Computed values

| Formula | Symmetry | System | Method | Remark | Result |
|---|---|---|---|---|---|
| EuICl | Pnma, No. 62 | - | r2SCAN+rVV10 | - | spontaneous magnetization 0.92 T |
| P2<sub>1</sub>/m PbTi<sub>3</sub>O<sub>7</sub>(001)/I4<sub>1</sub>/amd HfSiO<sub>4</sub>(100) interface | - | - | r2SCAN+rVV10 with HSE06 band edges | - | valence band step from HfSiO<sub>4</sub> to PbTi<sub>3</sub>O<sub>7</sub> 1.39 eV; conduction band step from HfSiO<sub>4</sub> to PbTi<sub>3</sub>O<sub>7</sub> -2.61 eV |
| CaGeO<sub>3</sub> | R-3, No. 148 | neutral missing Ge atom (v<sub>Ge</sub>), cell size N<sub>atoms</sub> = 40 | MS1 | - | net spin magnetisation per cell 4 Bohr magnetons; maximum site-projected spin moment 0.571 Bohr magnetons |
| Fm-3m NiSi2(110) on P6/mmm YSi2(10-10) | - | - | r2SCAN+rVV10 | - | ideal work of separation 1.51 J/m^2; shortest nearest-neighbor distance across the interface 2.22 Å; contact potential across the interface 0.04 eV |
| Tl2CuPa2S6 | C2/m | - | r2SCAN+rVV10 | - | Pa magnetic moment 0.44 Bohr magnetons |
| SrTiO<sub>3</sub>/Sr<sub>0.5</sub>Pb<sub>0.5</sub>TiO<sub>3</sub> heterojunction, pseudomorphic on KTaO<sub>3</sub>(001) | - | - | a dielectric-dependent hybrid + SOC | - | valence band step from Sr<sub>0.5</sub>Pb<sub>0.5</sub>TiO<sub>3</sub> to SrTiO<sub>3</sub> -0.669 eV; calculated band gap of SrTiO<sub>3</sub> 3.371 eV; calculated band gap of Sr<sub>0.5</sub>Pb<sub>0.5</sub>TiO<sub>3</sub> 2.618 eV |
| amorphous La43Ga37Nb20 oxide | - | - | r2SCAN+rVV10 | a learned potential made the glass; this method failed its lab check; its conductivities tend to be low | thermal conductivity at 100 K from Allen-Feldman theory 0.399 W/mK; thermal conductivity at 150 K from Allen-Feldman theory 0.523 W/mK; thermal conductivity at 200 K from Allen-Feldman theory 0.608 W/mK; thermal conductivity at 250 K from Allen-Feldman theory 0.667 W/mK; thermal conductivity at 400 K from Allen-Feldman theory 0.760 W/mK; thermal conductivity at 500 K from Allen-Feldman theory 0.788 W/mK |
| ZnAlMoS4 | Imm2 | - | r2SCAN | - | mean atomic volume 18.3 Å³ per atom |
| CaAg<sub>4</sub>F<sub>6</sub> | P1, No. 1 | - | r2SCAN + SOC | - | hole-band spin splitting 47 meV; linear spin-splitting coefficient for holes 0.17 eV Å; conduction-band spin splitting 0.00 meV |
| Pnma MoO<sub>3</sub>(100)/C2/m Sc<sub>2</sub>Si<sub>2</sub>O<sub>7</sub>(110) interface | - | - | r2SCAN+rVV10 with HSE06 band edges | - | valence band step from Sc<sub>2</sub>Si<sub>2</sub>O<sub>7</sub> to MoO<sub>3</sub> -1.39 eV; conduction band step from Sc<sub>2</sub>Si<sub>2</sub>O<sub>7</sub> to MoO<sub>3</sub> -4.58 eV |
| C<sub>14</sub>H<sub>16</sub>Ag<sub>2</sub>F<sub>6</sub>N<sub>6</sub>O<sub>8</sub>S<sub>2</sub> | C2/m, No. 12 | - | r2SCAN+rVV10 shifted to the HSE06 gap | - | RI (long-wavelength limit) 1.68; high-frequency dielectric constant 2.83; index of refraction at 589 nm 1.73; long-wavelength birefringence 0.150; refractive-index anisotropy at 589 nm 0.171; reciprocal dispersive power 13 |
| InSnBSe<sub>5</sub> | P-1, No. 2 | - | r2SCAN+rVV10 | - | mean atomic volume 25.0 Å³ per atom |
| Rb<sub>3</sub>La<sub>2</sub>AcSe<sub>6</sub> | C2/m, No. 12 | - | r2SCAN+rVV10 | - | E<sub>form</sub> -2.09 eV per atom |
| La<sub>4</sub>PtSe<sub>2</sub>S | P2/m, No. 10 | - | r2SCAN+rVV10 | - | electronic DOS at the Fermi energy 0.58 per eV per atom |
| Cr<sub>5</sub>Ge<sub>3</sub> | I4/mcm, No. 140 | (101) slab, top layer half a plane of Cr, then Ge | r2SCAN | - | workfunction 4.44 eV |
| Pt<sub>3</sub>P<sub>2</sub> | C2/c, No. 15 | - | r2SCAN | - | optical absorption per unit volume of a small spherical particle in water between 400 and 700 nm 13 μm²/μm³; optical absorption per unit volume of a small spherical particle in water between 700 and 1350 nm 4.4 μm²/μm³ |
| tetragonal CHN | - | at a pressure of 0.5 GPa | PET-OMAD-S+D3(BJ) (machine-learned potential) | - | lowest optical phonon frequency at Γ (imaginary shown as negative) 228.5 cm^-1 |
| SrV<sub>2</sub>O<sub>6</sub> | C2/m, No. 12 | (010) plane strained biaxially by +0.8% | CHGNet 0.3.0+D3(BJ) (machine-learned potential) | - | elastic strain energy 0.480 meV/atom; half-trace of the in-plane stress tensor (compression negative) 0.579 GPa |
| Sr<sub>2</sub>Mn<sub>2</sub>OTe<sub>2</sub>F<sub>2</sub> | I4/mmm, No. 139 | [110] axis strained by -1.5%, remaining dimensions unchanged | CHGNet 0.3.0 (machine-learned potential) | - | elastic strain energy 1.228 meV/atom; tension-positive uniaxial stress -1.234 GPa |
| K<sub>2</sub>SO<sub>3</sub> | P-3m1, No. 164 | - | r2SCAN | - | shortest S–O distance 1.53 Å; shortest K–O distance 2.59 Å |
| Au<sub>3</sub>PoO<sub>6</sub> | C2/m, No. 12 | - | r2SCAN | - | E<sub>form</sub> -0.37 eV per atom |
| CsLiPuCl<sub>5</sub> | C2/c, No. 15 | - | r2SCAN+U | - | total magnetic moment per atom 0.62 μB per atom |
| Cu<sub>3</sub>NiO(PO<sub>4</sub>)<sub>2</sub> | P2<sub>1</sub>/c, No. 14 | - | r2SCAN+U | - | hull distance 5 meV/atom; theoretical density 4.76 g/cm^3 |
| CaRh<sub>3</sub>Ga<sub>2</sub> | P6/mmm, No. 191 | - | r2SCAN | metallic, and in good metals electrons carry most of the heat | electronic contribution to the thermal conductivity at 300 K (Wiedemann–Franz law) 38 W/mK; Pugh's ratio B/G 2.12; longitudinal acoustic velocity 5.39 km s⁻¹; sound velocity v<sub>T</sub> (shear mode) 2.90 km s⁻¹; average acoustic velocity 3.24 km s⁻¹; T<sub>D</sub> 374 K; κ<sub>min</sub> 0.94 W/mK |
| MgV2O5 | Cmcm | -2.4% uniaxial strain along [001] | HSE06 | - | maximum site-projected spin moment 1.029 Bohr magnetons |
| Hf4AlSn | I422 | - | r2SCAN | - | spectral reflectance R(λ) at 450 nm 49 %; spectral reflectance R(λ) at 550 nm 45 %; spectral reflectance R(λ) at 633 nm 45 %; spectral reflectance R(λ) at 650 nm 45 % |
| LaTi<sub>2</sub>AlC | P4/mmm, No. 123 | - | PET-OMat-S (machine-learned potential) | - | lowest optical phonon frequency at Γ (imaginary shown as negative) -113.9 cm^-1 |
| CsAgPu<sub>2</sub>S<sub>4</sub> | Cmcm, No. 63 | - | r2SCAN+rVV10 | - | mean atomic volume 26.2 Å³ per atom |
| Fm-3m Rh<sub>2</sub>P(100) on P6<sub>3</sub>mc BeO(10-10) | - | - | r2SCAN+rVV10 | this method failed a lab check: work of separation | ideal work of separation 1.55 J/m^2 |
| 24R-SiC | R3m | Ti on Si's site, site 3a at 0 0 0.29, in the growth that favours it most | r2SCAN with HSE06 band edges | - | ΔH<sub>f</sub> (E<sub>F</sub> = E<sub>VBM</sub> + E<sub>g</sub>/2) 2.43 eV |
| BaSr<sub>2</sub>Fe<sub>3</sub>O<sub>9</sub> | P-3m1, No. 164 | - | r2SCAN+rVV10 | - | total magnetic moment per atom 0.79 μB per atom |
| YFe2Co2 | I4/mmm | - | r2SCAN | - | mean atomic volume 15.1 Å³ per atom |